DFT results

Crystal	Space group	Case	Functional	CBM depth below vacuum [eV]
(110) CdIn2GeAs4 surface	I-42m	terminated by As over 2 In, from the bulk band edges	r²SCAN+rVV10	4.85
CdHg4SeTe4	Imm2	(010) surface, 6.8 Å film	TM	4.29